DFT results

## IrNi2Ag (R-3m, no. 166)
LDA results
mean density of states in a window of roughly ±0.2 eV centred on E_F: 1.290 states/eV per atom
Fermi-surface average of v_F: 2.618 10⁵ m/s

## InAlSe3 (Cmc21, no. 36)
r²SCAN+rVV10 shifted to the HSE06 gap results
theoretical onset energy in excess of the band gap E_g: 0.23 eV
E_onset (direct absorption, α = 10/μm): 2.92 eV
direct contribution to the absorption coefficient at 589 nm: 0.14 per μm
ideal solar conversion efficiency of a 0.5 micron thick PV cell without phonon-assisted absorption: 16.4 %

## Li2MoBr6 (R-3, no. 148)
r²SCAN+U+rVV10 results
theoretical minimum direct band gap: 0.72 eV

## LaRu2Ge2 (I4/mmm, no. 139), (103) slab, top layer Ru, then Ge
r²SCAN results
average surface stress (f_xx + f_yy)/2 (positive in tension): 0.6 N/m

## RbSrIrCl6 (P312)
r²SCAN+rVV10 results
m_h (∥ ab): 12 m₀
hole eff. mass (c direction): 4.0 m₀

## LiCrSe2 (R-3m, no. 166)
GGA-PBEsol results
electron band mass: 0.80 m₀

## La3AgSiS7 (P63, no. 173), Si antisite on the S site (Si_S), 6c (0.09, 0.26, 0.52)
r²SCAN with HSE06 band edges results
remark: further charges may be stable
(+3/+2) thermodynamic transition level above the valence band edge: 0.60 eV
(+3/+2) thermodynamic transition level below the conduction band edge: 2.20 eV
(+2/0) thermodynamic transition level above the valence band edge: 1.54 eV
(+2/0) thermodynamic transition level below the conduction band edge: 1.26 eV
(0/-1) thermodynamic transition level above the valence band edge: 2.01 eV
(0/-1) thermodynamic transition level below the conduction band edge: 0.79 eV

## PbSe (R-3m)
HSE results
theoretical E_gap: 0.70 eV
experiment: PbSe (phase not stated): band gap = 0.27 eV (bulk)

## defect chalcopyrite CdAl2Te4, Cd antisite on the Al site (Cd_Al), 2c site (0, 0.5, 0.25), most favorable growth conditions for this defect
r²SCAN+rVV10 with HSE06 band edges results
remark: further charges may be stable
formation energy (charge 0, Fermi level at VBM): 0.89 eV
formation energy (charge -1, Fermi level at VBM): 1.34 eV

## Hg3Te2S (Cmc21, no. 36), electrons
r²SCAN with spin–orbit coupling results
remark: The undoped crystal's own electrons and holes change the coefficient by 10 μV/K or more up to 10¹⁸ per cm³ at 300 K, up to 10¹⁹ at 600 K and up to 10¹⁹ at 900 K, and the second set's often at heavier doping and lower temperature too. Those values hang on the gap, and on giving electrons and holes the same relaxation time. r2SCAN usually makes a gap too narrow
Seebeck coefficient at 900 K and a carrier concentration of 1e+18 cm⁻³: -74 uV/K
Seebeck coefficient at 900 K and a carrier concentration of 1e+19 cm⁻³: -87 uV/K

## Na2CdSnS4 (I-4, no. 82)
r²SCAN's bands fitted to HSE06's (with spin-orbit coupling) results
SOC-included HSE06 gap of the input bands: 2.97 eV

## amorphous hafnium lanthanum silicon aluminum oxide (La/(Hf+La+Si+Al) = 0.3, Si/(Hf+La+Si+Al) = 0.22, Al/(Hf+La+Si+Al) = 0.16)
r²SCAN+rVV10 results
remark: a learned potential made the glass
harmonic phonon specific heat at 100 K: 0.156 J g⁻¹ K⁻¹
harmonic phonon specific heat at 150 K: 0.229 J g⁻¹ K⁻¹
harmonic phonon specific heat at 200 K: 0.287 J g⁻¹ K⁻¹
harmonic phonon specific heat at 250 K: 0.331 J g⁻¹ K⁻¹
harmonic phonon specific heat at 300 K: 0.365 J g⁻¹ K⁻¹
harmonic phonon specific heat at 400 K: 0.410 J g⁻¹ K⁻¹

## Ni3TeO6 (R3)
r²SCAN+U results
magnetic moment: 0.00 μB/atom

## InSbO4 (P21/c, no. 14)
r²SCAN results
ε(0): 11.8

## Tl2PbZrS4 (C2/c, no. 15)
r²SCAN results
magnetic moment: 0.00 μB/atom

## In12Ga4Rh2O15 (Pmn21, no. 31)
r²SCAN shifted to the HSE06 gap results
n (E ∥ a, λ = 589 nm): 2.71
refractive index along the b axis at 589 nm: 2.96
refractive index for 589 nm light polarised parallel to the c-axis: 3.05